{"compound": "InPt2Y5", "space_group": "I4/mcm", "method": "r2SCAN", "total spin magnetic moment with spin-orbit coupling [μB per formula unit]": 0.60}
{"compound": "MgCoSnS3", "space_group": "Pnma", "method": "r2SCAN", "crystal density [g/cm3]": 3.68, "cohesive energy [eV/atom]": 3.92}
{"compound": "behierite (tantalum borate)", "method": "r2SCAN", "effective mass of conduction electrons within the a–b plane [mₑ]": 4.0, "m_e* along c [mₑ]": 7.1}
{"compound": "Hg2Ge2As3P", "space_group": "C2", "system": "electron carriers", "method": "HSE06 + spin-orbit coupling", "(S²σ/τ)_max at room temperature subject to abs(S) ≥ 100 μV/K [×10¹⁰ W/(m K² s)]": 0.69}